Simulation summary

## TbSb (terbium antimonide) (space group Fm$\bar{3}$m, cubic), mobile holes (h⁺)
r²SCAN + spin-orbit coupling results
remark: The undoped crystal's own electrons and holes change the coefficient by 10 μV/K or more up to 10²¹ per cm³ at 300 K, up to 10²¹ at 600 K and up to 10²¹ at 900 K, and the second set's often at heavier doping and lower temperature too. Those values, of which some even have their sign reversed, hang on the overlap, and on giving electrons and holes the same relaxation time. r2SCAN can close a real gap. In the DFT code and without spin-orbit coupling, HSE06 gives these bands no gap
Seebeck coefficient at 900 K (doping 1e+18 per cm³): -18 μV/K
Seebeck coefficient at 900 K (doping 1e+19 per cm³): -17 μV/K
Seebeck coefficient at 900 K (doping 1e+20 per cm³): -16 μV/K
Seebeck coefficient at 900 K (doping 1e+21 per cm³): 11 μV/K

## SbSe (space group Imm2, orthorhombic), free carriers (electrons)
HSE06 + spin-orbit coupling results
Seebeck coefficient at 900 K (doping 1e+18 per cm³): -8 μV/K
Seebeck coefficient at 900 K (doping 1e+19 per cm³): -30 μV/K
Seebeck coefficient at 900 K (doping 1e+20 per cm³): -157 μV/K
Seebeck coefficient at 900 K (doping 1e+21 per cm³): -80 μV/K

## HfTi$_{2}$Ni$_{4}$Sb$_{4}$ (space group I$\bar{4}$2m, tetragonal), free carriers (electrons)
r²SCAN + spin-orbit coupling results
remark: The undoped crystal's own electrons and holes change the coefficient by 10 μV/K or more up to 10¹⁸ per cm³ at 600 K and up to 10¹⁹ at 900 K, and the second set's often at heavier doping and lower temperature too. Those values hang on the gap, and on giving electrons and holes the same relaxation time. HSE06 gives these bands a gap of 0.88 eV
Seebeck coefficient at 900 K (doping 1e+18 per cm³): -148 μV/K
Seebeck coefficient at 900 K (doping 1e+19 per cm³): -375 μV/K
Seebeck coefficient at 900 K (doping 1e+20 per cm³): -346 μV/K
Seebeck coefficient at 900 K (doping 1e+21 per cm³): -163 μV/K

## MgZnTe$_{2}$ (space group Pmn2$_{1}$, orthorhombic), free carriers (electrons)
HSE06 + spin-orbit coupling results
Seebeck coefficient at 900 K (doping 1e+18 per cm³): -422 μV/K
Seebeck coefficient at 900 K (doping 1e+19 per cm³): -237 μV/K
Seebeck coefficient at 900 K (doping 1e+20 per cm³): -141 μV/K

## AgAlSeS (space group I2$_{1}$2$_{1}$2$_{1}$, orthorhombic), mobile holes (h⁺)
HSE06 + spin-orbit coupling results
Seebeck coefficient at 900 K (doping 1e+18 per cm³): 808 μV/K
Seebeck coefficient at 900 K (doping 1e+19 per cm³): 610 μV/K
Seebeck coefficient at 900 K (doping 1e+20 per cm³): 412 μV/K
Seebeck coefficient at 900 K (doping 1e+21 per cm³): 218 μV/K

## KAs$_{4}$O$_{6}$(N$_{3}$) (space group P6/mmm, hexagonal), mobile holes (h⁺)
HSE06 + spin-orbit coupling results
Seebeck coefficient at 900 K (doping 1e+18 per cm³): 769 μV/K
Seebeck coefficient at 900 K (doping 1e+19 per cm³): 571 μV/K
Seebeck coefficient at 900 K (doping 1e+20 per cm³): 372 μV/K
Seebeck coefficient at 900 K (doping 1e+21 per cm³): 171 μV/K

## PtGe2Te2Se2 (space group C2/m), electrons
HSE06 + spin-orbit coupling results
Seebeck coefficient at 900 K (doping 1e+18 per cm³): -77 μV/K
Seebeck coefficient at 900 K (doping 1e+19 per cm³): -254 μV/K
Seebeck coefficient at 900 K (doping 1e+20 per cm³): -239 μV/K
Seebeck coefficient at 900 K (doping 1e+21 per cm³): -111 μV/K

## YMgInS4 (space group Imma), electrons
r²SCAN + spin-orbit coupling results
Seebeck coefficient at 900 K (doping 1e+18 per cm³): -450 μV/K
Seebeck coefficient at 900 K (doping 1e+19 per cm³): -258 μV/K
Seebeck coefficient at 900 K (doping 1e+20 per cm³): -102 μV/K

## C$_{4}$H$_{14}$Li$_{2}$O$_{12}$P$_{4}$ (space group C2/c, monoclinic), free carriers (electrons)
r²SCAN + spin-orbit coupling results
Seebeck coefficient at 900 K (doping 1e+18 per cm³): -596 μV/K
Seebeck coefficient at 900 K (doping 1e+19 per cm³): -398 μV/K
Seebeck coefficient at 900 K (doping 1e+20 per cm³): -208 μV/K
Seebeck coefficient at 900 K (doping 1e+21 per cm³): -52 μV/K

## MgF2 (space group Pa-3), holes
HSE06 + spin-orbit coupling results
remark: The holes are so heavy that they may hop rather than move in bands, which the calculation assumes
Seebeck coefficient at 900 K (doping 1e+18 per cm³): 927 μV/K
Seebeck coefficient at 900 K (doping 1e+19 per cm³): 729 μV/K
Seebeck coefficient at 900 K (doping 1e+20 per cm³): 530 μV/K
Seebeck coefficient at 900 K (doping 1e+21 per cm³): 332 μV/K

## spinel CdSc$_{2}$S$_{4}$, free carriers (electrons)
r²SCAN + spin-orbit coupling results
Seebeck coefficient at 900 K (doping 1e+18 per cm³): -497 μV/K
Seebeck coefficient at 900 K (doping 1e+19 per cm³): -302 μV/K
Seebeck coefficient at 900 K (doping 1e+20 per cm³): -134 μV/K

## Sr3SiO (space group Imma), electrons
r²SCAN + spin-orbit coupling results
remark: The undoped crystal's own electrons and holes change the coefficient by 10 μV/K or more up to 10¹⁸ per cm³ at 600 K and up to 10¹⁹ at 900 K, and the second set's often at heavier doping and lower temperature too. Those values hang on the gap, and on giving electrons and holes the same relaxation time. r2SCAN usually makes a gap too narrow. HSE06 gives these bands a gap of 0.58 eV
Seebeck coefficient at 900 K (doping 1e+18 per cm³): -28 μV/K
Seebeck coefficient at 900 K (doping 1e+19 per cm³): -241 μV/K
Seebeck coefficient at 900 K (doping 1e+20 per cm³): -166 μV/K
Seebeck coefficient at 900 K (doping 1e+21 per cm³): -66 μV/K

## ScSb3S6 (space group P21/m), electrons
r²SCAN + spin-orbit coupling results
remark: The undoped crystal's own electrons and holes change the coefficient by 10 μV/K or more up to 10¹⁸ per cm³ at 900 K, and the second set's often at heavier doping and lower temperature too. Those values hang on the gap, and on giving electrons and holes the same relaxation time. r2SCAN usually makes a gap too narrow. HSE06 gives these bands a gap of 1.38 eV
Seebeck coefficient at 900 K (doping 1e+18 per cm³): -498 μV/K
Seebeck coefficient at 900 K (doping 1e+19 per cm³): -420 μV/K
Seebeck coefficient at 900 K (doping 1e+20 per cm³): -227 μV/K
Seebeck coefficient at 900 K (doping 1e+21 per cm³): -73 μV/K

## Sr$_{2}$NBr (strontium nitride bromide) (space group R$\bar{3}$m, rhombohedral), mobile holes (h⁺)
HSE06 + spin-orbit coupling results
remark: The holes are so heavy that they may hop rather than move in bands, which the calculation assumes
Seebeck coefficient at 900 K (doping 1e+18 per cm³): 951 μV/K
Seebeck coefficient at 900 K (doping 1e+19 per cm³): 752 μV/K
Seebeck coefficient at 900 K (doping 1e+20 per cm³): 554 μV/K
Seebeck coefficient at 900 K (doping 1e+21 per cm³): 355 μV/K

## SrCuInS3 (space group P21/m), electrons
HSE06 + spin-orbit coupling results
Seebeck coefficient at 900 K (doping 1e+18 per cm³): -530 μV/K
Seebeck coefficient at 900 K (doping 1e+19 per cm³): -338 μV/K
Seebeck coefficient at 900 K (doping 1e+20 per cm³): -187 μV/K
Seebeck coefficient at 900 K (doping 1e+21 per cm³): -111 μV/K

## Sr$_{3}$GaP$_{3}$ (space group Cmce, orthorhombic), mobile holes (h⁺)
HSE06 + spin-orbit coupling results
Seebeck coefficient at 900 K (doping 1e+18 per cm³): 697 μV/K
Seebeck coefficient at 900 K (doping 1e+19 per cm³): 501 μV/K
Seebeck coefficient at 900 K (doping 1e+20 per cm³): 308 μV/K
Seebeck coefficient at 900 K (doping 1e+21 per cm³): 138 μV/K

## elpasolite Rb2NaAlF6 (space group Fm-3m), holes
r²SCAN + spin-orbit coupling results
remark: The holes are so heavy that they may hop rather than move in bands, which the calculation assumes
Seebeck coefficient at 900 K (doping 1e+18 per cm³): 908 μV/K
Seebeck coefficient at 900 K (doping 1e+19 per cm³): 710 μV/K
Seebeck coefficient at 900 K (doping 1e+20 per cm³): 512 μV/K
Seebeck coefficient at 900 K (doping 1e+21 per cm³): 312 μV/K

## Ca$_{2}$MgAsP (space group Cmc2$_{1}$, orthorhombic), mobile holes (h⁺)
HSE06 + spin-orbit coupling results
Seebeck coefficient at 900 K (doping 1e+18 per cm³): 708 μV/K
Seebeck coefficient at 900 K (doping 1e+19 per cm³): 510 μV/K
Seebeck coefficient at 900 K (doping 1e+20 per cm³): 316 μV/K
Seebeck coefficient at 900 K (doping 1e+21 per cm³): 149 μV/K

## NaSr$_{3}$Be$_{3}$(BO$_{3}$)$_{3}$F$_{4}$ (space group R3m, rhombohedral), mobile holes (h⁺)
r²SCAN + spin-orbit coupling results
Seebeck coefficient at 900 K (doping 1e+18 per cm³): 740 μV/K
Seebeck coefficient at 900 K (doping 1e+19 per cm³): 541 μV/K
Seebeck coefficient at 900 K (doping 1e+20 per cm³): 344 μV/K
Seebeck coefficient at 900 K (doping 1e+21 per cm³): 150 μV/K

## Sr$_{3}$Al$_{2}$P$_{4}$ (space group C2/c, monoclinic), free carriers (electrons)
r²SCAN + spin-orbit coupling results
Seebeck coefficient at 900 K (doping 1e+18 per cm³): -673 μV/K
Seebeck coefficient at 900 K (doping 1e+19 per cm³): -476 μV/K
Seebeck coefficient at 900 K (doping 1e+20 per cm³): -288 μV/K
Seebeck coefficient at 900 K (doping 1e+21 per cm³): -130 μV/K

## MgSnAsP (space group I2$_{1}$2$_{1}$2$_{1}$, orthorhombic), free carriers (electrons)
HSE06 + spin-orbit coupling results
Seebeck coefficient at 900 K (doping 1e+18 per cm³): -438 μV/K
Seebeck coefficient at 900 K (doping 1e+19 per cm³): -261 μV/K
Seebeck coefficient at 900 K (doping 1e+20 per cm³): -183 μV/K

## ZnIn$_{3}$AsTe$_{4}$ (space group P1, triclinic), free carriers (electrons)
HSE06 + spin-orbit coupling results
Seebeck coefficient at 900 K (doping 1e+18 per cm³): -388 μV/K
Seebeck coefficient at 900 K (doping 1e+19 per cm³): -215 μV/K
Seebeck coefficient at 900 K (doping 1e+20 per cm³): -143 μV/K

## BaZnZr$_{2}$N$_{4}$ (space group Cmcm, orthorhombic), mobile holes (h⁺)
r²SCAN + spin-orbit coupling results
remark: The undoped crystal's own electrons and holes change the coefficient by 10 μV/K or more up to 10¹⁹ per cm³ at 900 K, and the second set's often at heavier doping and lower temperature too. Those values hang on the gap, and on giving electrons and holes the same relaxation time. r2SCAN usually makes a gap too narrow. HSE06 gives these bands a gap of 1.49 eV
Seebeck coefficient at 900 K (doping 1e+18 per cm³): 27 μV/K
Seebeck coefficient at 900 K (doping 1e+19 per cm³): 534 μV/K
Seebeck coefficient at 900 K (doping 1e+20 per cm³): 362 μV/K
Seebeck coefficient at 900 K (doping 1e+21 per cm³): 173 μV/K

## Ca$_{3}$Ga$_{2}$Ge$_{4}$O$_{14}$ (calcium gallogermanate) (space group C2, monoclinic), free carriers (electrons)
HSE06 + spin-orbit coupling results
Seebeck coefficient at 900 K (doping 1e+18 per cm³): -514 μV/K
Seebeck coefficient at 900 K (doping 1e+19 per cm³): -318 μV/K
Seebeck coefficient at 900 K (doping 1e+20 per cm³): -140 μV/K